First-principles data

manganese aluminum chloride MnAlCl$_{5}$ (C2/c, monoclinic) / r2SCAN + SOC / anisotropy constant K: 0.0067 MJ/m³ / magnetic anisotropy ΔE: 0.0076 meV per magnetic atom
strontium silver zinc fluoride SrAg$_{2}$ZnF$_{6}$ (P2$_{1}$/c, monoclinic) / r2SCAN meta-GGA / V$_{zz}$(Ag): -4.30 ×10²¹ V/m² / Ag-site field-gradient asymmetry parameter: 0.66 / V$_{zz}$(Sr): 3.25 ×10²¹ V/m² / Sr-site field-gradient asymmetry parameter: 0.27 / absolute value of eQV_zz/h at the strontium nucleus: 23.9 MHz / highest-frequency Sr NQR line: 3.97 MHz
CsCe(CO$_{3}$)$_{2}$ (C2/c, monoclinic) / r2SCAN+rVV10 (remark: the magnetic order is undecided) / largest atomic magnetic moment: 0.95 Bohr magnetons / net magnetization: 0.08 T / magnetic energy difference ΔE = E$_{other}$ − E$_{FM}$ (lowest-energy other order): 0.0 meV per magnetic atom
cesium dysprosium cadmium telluride CsDyCdTe$_{3}$ (Cmcm, orthorhombic), at 300 K / r2SCAN+rVV10 / median mean free path (MFP) of heat-conducting phonons: 16 nm / v$_{median}$ of heat-carrying phonons: 1.3 km/s / median τ of heat-carrying phonons: 12 ps
calcium niobium nitride Ca$_{2}$NbN$_{3}$ (C2/c, monoclinic) / r2SCAN shifted to the HSE06 gap / refractive index n for 589 nm light polarised nearly normal to the b–c plane: 2.50 / real part of the refractive index for E ∥ b at 589 nm: 2.57 / RI at 589 nm (7° from the c axis): 2.84
radium actinium iridium oxide Ra$_{4}$AcIr$_{3}$O$_{12}$ (C2/m, monoclinic) / r2SCAN meta-GGA / net spin moment: 0.00 μB/atom
In9SnBi2 (P4/mmm), -0.5% biaxial strain in the (001) plane / r2SCAN-L / calculated band gap: 0.00 eV
Ca$_{3}$AsP (P2$_{1}$/c, monoclinic), p-type conduction / r2SCAN + SOC (remark: The undoped crystal's own electrons and holes change the coefficient by 10 μV/K or more up to 10¹⁸ per cm³ at 900 K, and the second set's often at heavier doping and lower temperature too. Those values hang on the gap, and on giving electrons and holes the same relaxation time. r2SCAN usually makes a gap too narrow. HSE06 gives these bands a gap of 1.48 eV) / peak thermoelectric power factor per relaxation time at 300 K for a thermopower magnitude of 100 μV/K or more: 7.5 ×10¹⁰ W/(m K² s)
CdInPS (R3m, rhombohedral), at 300 K / r2SCAN+rVV10 / cubic-to-harmonic force ratio in percent at classical thermal displacements: 20 / percentage of the inverse lifetime of heat-carrying phonons due to four-phonon collisions: 27 / percentage of κ$_{lat}$ carried by phonon coherences: 0.00
PbSb2O6-type calcium metaantimonate (P-31m, trigonal), antimony self-interstitial / r2SCAN with HSE06 band edges (remark: further charges may be stable) / trap level E$_{t}$ − E$_{v}$ (3+/+): 2.42 eV / trap depth E$_{c}$ − E$_{t}$ (3+/+): 2.36 eV
NaIn3Sb2Te2 (P-4m2) / B3LYP / calculated band gap: 1.14 eV
platinum diselenide (0001)/tungsten disulfide (0001) interface / r2SCAN+rVV10 / shortest interatomic distance across the interface: 3.47 Å / interfacial dipole shift: 0.00528 eV
thallium actinium iodide TlAcI (R-3m, rhombohedral) / r2SCAN+rVV10 shifted to the HSE06 gap / static index of refraction (electronic only): 3.52 / high-frequency dielectric constant: 12.4 / RI at 589 nm: 3.45 / Δn(λ → ∞): 0.477 / birefringence at 589 nm: 0.243 / optical absorption edge at 1 μm⁻¹ (direct transitions only): 1.14 eV
sodium chromium vanadium chloride NaCrVCl$_{6}$ (P-31c, trigonal) / r2SCAN+U / net magnetization: 0.34 T
SrPbNb4O12 (P2/m) / DFT (PBEsol) (remark: doubtful) / directionally averaged hole effective mass (harmonic mean): 2.701 m_e
Sc$_{4}$N$_{2}$Se$_{3}$ (C2/m, monoclinic) / r2SCAN + SOC / VB spin splitting: 0.00 meV / linear spin-splitting coefficient for holes: 0.00 eV Å / spin-splitting energy ΔE (CB): 0.00 meV / conduction-band spin-splitting coefficient α: 0.00 eV Å